crystal & symmetry & case & theory & calculated E$_{gap}$ [eV] \\
\hline
TaCo$_{4}$Cu & F$\bar{4}$3m, no. 216 & +1.5% biaxial strain in the (001) plane & PBEsol & 0.00 \\